Calculated properties

Within DFT-r2SCAN, V3PN (space group Cmcm) is found to have a unit cell volume (Z = 4) of 219.6 Å³.
Within SevenNet-0 (machine-learned potential), Ga3InCu (space group P2_1/m) is found to have a unit cell volume of 188.8 Å³ and a number of atoms in the cell of 10.